DFT (r2SCAN) predicts that AgIr$_{3}$La$_{6}$ in P2$_{1}$/m, #11 has a n(La 5d) per atom summed over filled states of 2.1, an occupied La 5d band center relative to the Fermi level of -2.22 eV, a n(La 4f) per atom summed over filled states of 0.2, an occupied La 4f band center relative to the Fermi level of -2.32 eV, a n(Ir 5d) per atom summed over filled states of 8.0 and an occupied Ir 5d band center relative to the Fermi level of -2.76 eV.
DFT (r2SCAN) predicts that AgCdHgY in F$\bar{4}$3m, #216 has a n(Y 4d) per atom summed over filled states of 2.8, an occupied Y 4d band center relative to the Fermi level of -2.06 eV, a n(Ag 4d) per atom summed over filled states of 9.8, an occupied Ag 4d band center relative to the Fermi level of -5.03 eV, a n(Hg 5d) per atom summed over filled states of 9.9 and an occupied Hg 5d band center relative to the Fermi level of -7.77 eV.
DFT (r2SCAN) predicts that S$_{4}$V$_{3}$ in C2/m, #12 has a n(V 3d) per atom summed over filled states of 3.7, an occupied V 3d band center relative to the Fermi level of -2.30 eV, a n(S 3p) per atom summed over filled states of 4.7 and an occupied S 3p band center relative to the Fermi level of -4.16 eV.
r2SCAN+rVV10 gives FrRbS$_{2}$ in Imm2, #44 a n(Rb 4p) per atom summed over filled states of 6.0, a rubidium 4p band centre (filled states only, valence band top at zero) of -11.34 eV, a n(S 3p) per atom summed over filled states of 4.9 and a sulfur 3p band centre (filled states only, valence band top at zero) of -2.16 eV.
r2SCAN+rVV10 gives FrHgPo in Immm, #71 a n(Hg 5d) per atom summed over filled states of 10, a mercury 5d band centre (filled states only, valence band top at zero) of -7.27 eV, a n(Po 6p) per atom summed over filled states of 5.0 and a polonium 6p band centre (filled states only, valence band top at zero) of -1.79 eV.
r2SCAN+U predicts that O$_{7}$P$_{2}$W in Pa$\bar{3}$, #205 has a n(W 5d) per atom summed over filled states of 3.5, a tungsten 5d band centre (filled states only, valence band top at zero) of -4.29 eV, a n(P 3p) per atom summed over filled states of 0.9, a phosphorus 3p band centre (filled states only, valence band top at zero) of -7.17 eV, a n(O 2p) per atom summed over filled states of 4.9 and an oxygen 2p band centre (filled states only, valence band top at zero) of -4.98 eV.
DFT (r2SCAN) predicts that CrP$_{2}$W in Pmc2$_{1}$, #26 has a n(W 5d) per atom summed over filled states of 5.2, an occupied W 5d band center relative to the Fermi level of -3.40 eV, a n(Cr 3d) per atom summed over filled states of 5.2, an occupied Cr 3d band center relative to the Fermi level of -2.39 eV, a n(P 3p) per atom summed over filled states of 3.5 and an occupied P 3p band center relative to the Fermi level of -4.74 eV.
r2SCAN+rVV10 predicts that AgCl$_{5}$K$_{2}$Zn in Cmc2$_{1}$, #36 has a n(Cl 3p) per atom summed over filled states of 5.7 and a chlorine 3p band centre (filled states only, valence band top at zero) of -2.62 eV.
DFT (r2SCAN) gives AlAu$_{2}$CuZn in P2$_{1}$/m, #11 a n(Cu 3d) per atom summed over filled states of 9.8, an occupied Cu 3d band center relative to the Fermi level of -3.21 eV, a n(Au 5d) per atom summed over filled states of 9.7, an occupied Au 5d band center relative to the Fermi level of -5.66 eV, a n(Zn 3d) per atom summed over filled states of 10 and an occupied Zn 3d band center relative to the Fermi level of -7.96 eV.
DFT (r2SCAN) predicts that BHfIrRu$_{2}$ in P4/mmm, #123 has a n(Hf 5d) per atom summed over filled states of 2.7, an occupied Hf 5d band center relative to the Fermi level of -3.00 eV, a n(Ru 4d) per atom summed over filled states of 7.3, an occupied Ru 4d band center relative to the Fermi level of -2.81 eV, a n(Ir 5d) per atom summed over filled states of 7.8 and an occupied Ir 5d band center relative to the Fermi level of -3.72 eV.
r2SCAN+rVV10 gives Cl$_{6}$NaTcTl in P$\bar{3}$1c, #163 a n(Tl 6s) per atom summed over filled states of 1.9, a thallium 6s band centre (filled states only, valence band top at zero) of -2.98 eV, a n(Tl 6p) per atom summed over filled states of 0.7, a n(Tc 4d) per atom summed over filled states of 5.1, a technetium 4d band centre (filled states only, valence band top at zero) of -2.99 eV and a n(Cl 3p) per atom summed over filled states of 5.4.
r2SCAN+rVV10 predicts that Cs2La2PaSe6 in C2/m has a n(Pa 5f) per atom summed over filled states of 1.8, a protactinium 5f band centre (filled states only, valence band top at zero) of -1.01 eV, a n(Se 4p) per atom summed over filled states of 4.7 and a selenium 4p band centre (filled states only, valence band top at zero) of -2.87 eV.
DFT (r2SCAN) predicts that ScMg3Pt3 in Cmmm has a n(Sc 3d) per atom summed over filled states of 1.9, an occupied Sc 3d band center relative to the Fermi level of -2.78 eV, a n(Pt 5d) per atom summed over filled states of 9.3 and an occupied Pt 5d band center relative to the Fermi level of -3.63 eV.
DFT (r2SCAN) gives Co$_{2}$La$_{8}$N in C2/m, #12 a n(La 5d) per atom summed over filled states of 2.2, an occupied La 5d band center relative to the Fermi level of -1.36 eV, a n(La 4f) per atom summed over filled states of 0.2, an occupied La 4f band center relative to the Fermi level of -1.30 eV, a n(Co 3d) per atom summed over filled states of 7.9 and an occupied Co 3d band center relative to the Fermi level of -1.58 eV.
DFT (r2SCAN) gives Ba2Pd6ZnSn in C2/m a n(Ba 5p) per atom summed over filled states of 6.0, an occupied Ba 5p band center relative to the Fermi level of -13.46 eV, a n(Pd 4d) per atom summed over filled states of 9.5, an occupied Pd 4d band center relative to the Fermi level of -2.59 eV, a n(Zn 3d) per atom summed over filled states of 10 and an occupied Zn 3d band center relative to the Fermi level of -7.07 eV.
DFT (r2SCAN) gives PtSe$_{2}$Zr$_{6}$ in P$\bar{6}$2m, #189 a n(Zr 4d) per atom summed over filled states of 3.2, an occupied Zr 4d band center relative to the Fermi level of -2.05 eV, a n(Pt 5d) per atom summed over filled states of 8.7, an occupied Pt 5d band center relative to the Fermi level of -4.56 eV, a n(Se 4p) per atom summed over filled states of 4.4 and an occupied Se 4p band center relative to the Fermi level of -5.65 eV.